r²SCAN + SOC gives valence-band holes in Hf<sub>3</sub>Pt<sub>4</sub>Bi<sub>2</sub>Sb<sub>2</sub> in I-42m, #121 (remark: The undoped crystal's own electrons and holes change the coefficient by 10 μV/K or more up to 10¹⁸ per cm³ at 600 K and up to 10¹⁹ at 900 K, and the second set's often at heavier doping and lower temperature too. Those values, of which some even have their sign reversed, hang on the gap, and on giving electrons and holes the same relaxation time. HSE06 gives these bands a gap of 0.71 eV) a thermopower at 900 K for a doping level of 1e+18 cm⁻³ of -19 μV/K, a thermopower at 900 K for a doping level of 1e+19 cm⁻³ of 346 μV/K, a thermopower at 900 K for a doping level of 1e+20 cm⁻³ of 287 μV/K and a thermopower at 900 K for a doping level of 1e+21 cm⁻³ of 118 μV/K. r²SCAN predicts that Y3Ni2Ge4 in C2/m has an Y 4d projected DOS at the Fermi level (states/eV per Y atom) of 0.43, a Ni 3d projected DOS at the Fermi level (states/eV per Ni atom) of 0.48, a Ge 4s projected DOS at the Fermi level (states/eV per Ge atom) of 0.015 and a Ge 4p projected DOS at the Fermi level (states/eV per Ge atom) of 0.23.